S as a dilute alloying solute in CeRhAl [Pnma, No. 62] was studied in r²SCAN (remark: it replaces Rh; with a chemical potential of -1.78 eV for the replaced atom), where its heat of solution from its element equals -2.84 eV.
Al as a dilute alloying solute in NbS [P$\bar{6}$m2, No. 187] was studied in r²SCAN (remark: it replaces S; with a chemical potential of -2.21 eV for the replaced atom), where its heat of solution from its element equals -0.34 eV.
Mn as a dilute alloying solute in Rh$_{2}$Al$_{5}$ [P6$_{3}$/mmc, No. 194] was studied in r²SCAN (remark: it replaces Rh; with a chemical potential of -2.72 eV for the replaced atom), where its heat of solution from its element equals -0.37 eV.
A dilute P solute in Heusler Co2MnSi [Fm-3m] was studied in r²SCAN (remark: it replaces Si; with a chemical potential of -1.51 eV for the replaced atom), where its heat of solution from its element equals -1.11 eV.
Within r²SCAN, a dilute Rh solute in Pd3Si [Pnma] (remark: it replaces Pd; with a chemical potential of -0.38 eV for the replaced atom) is found to have a heat of solution from its element of -0.19 eV.
Sb as a dilute alloying solute in Nb$_{3}$B$_{3}$C [Cmcm, No. 63] was studied in r²SCAN (remark: it replaces Nb; with a chemical potential of -1.38 eV for the replaced atom), where its heat of solution from its element equals 5.08 eV.
Sb as a dilute alloying solute in tetragonal WSi$_{2}$ was studied in r²SCAN (remark: it replaces Si; with a chemical potential of -0.46 eV for the replaced atom), where its heat of solution from its element equals 2.30 eV.
Ta as a dilute alloying solute in CuAu-type NiPt was studied in r²SCAN (remark: it replaces Ni; with a chemical potential of -0.16 eV for the replaced atom), where its heat of solution from its element equals -2.39 eV.
A dilute Cu solute in SrPdBi [Pnma] was studied in r2SCAN+rVV10 (remark: it replaces Pd; with a chemical potential of -0.45 eV for the replaced atom), where its heat of solution from its element equals 0.30 eV.
Within r²SCAN, a dilute Au solute in W2C [P-31m] (remark: it replaces W; with a chemical potential of 0.0 eV for the replaced atom) is found to have a heat of solution from its element of 2.61 eV.
A dilute Rh solute in CsCl-type RuSi [Pm-3m] was studied in r²SCAN (remark: it replaces Ru; with a chemical potential of -0.78 eV for the replaced atom), where its heat of solution from its element equals -0.45 eV.
Mn as a dilute alloying solute in WMo [Fd$\bar{3}$m, No. 227] was studied in r²SCAN (remark: it replaces Mo; with a chemical potential of 0.0 eV for the replaced atom), where its heat of solution from its element equals 0.41 eV.